DFT results

Formula & Space group & Theory & Result \\
\hline
ZrFe4Be8 & I4/mmm & r2SCAN & net moment 7.89 μB/formula unit \\
TaCo & No. 194 & r2SCAN & magnetic moment 0.51 μB per formula unit \\
BeWO(PO4)2 & P2/c & r2SCAN & net moment 0.00 μB/formula unit \\
CsMo2I2Br5 & I-42d & r2SCAN+U+rVV10 & total magnetic moment 0.00 μB/formula unit \\
GdB$_3$O$_6$ & No. 15 & PBE+U & magnetic moment 7.0 μB/formula unit \\
Ba$_2$CrNpS$_6$ & No. 12 & r2SCAN & total magnetic moment per formula unit 0.00 μ_B \\
Ba$_5$O$_4$ & No. 87 & r2SCAN & total spin moment 0.00 μB per formula unit \\
Sc$_2$MgAlC$_4$ & No. 71 & r2SCAN & total spin moment 0.00 μB per formula unit \\
LiMgTaO4 & Imma & r2SCAN & total magnetic moment 0.00 μB per formula unit \\
RuSb$_2$Te & No. 2 & r2SCAN & magnetic moment per formula unit 0.00 μB \\
CaFeO$_4$ & No. 88 & MS-PBEl & magnetic moment 0.00 μB/formula unit \\
Sr4Th3PuN8 & R-3m, rhombohedral & r2SCAN & total magnetic moment 4.0 μB per formula unit \\
KBeAs & No. 194 & r2SCAN+rVV10 & magnetic moment 0.00 μB per formula unit \\
PdMn & No. 123 & PBEsol & magnetic moment 0.00 μB per formula unit \\
Cs2CdS2 & Ibam & r2SCAN+rVV10 & total spin moment 0.00 μB/formula unit \\
LuPd$_2$Si$_2$ & No. 139 & r2SCAN & net magnetic moment 0.00 μB/formula unit \\